Calculated properties

r2SCAN+rVV10 gives CaV3O8 (space group C2/m, no. 12) a total magnetic moment of 1.00 μB/formula unit.

r²SCAN predicts that KLiP2O6 (space group C2/c, no. 15) has a total spin moment of 0.00 μB per formula unit.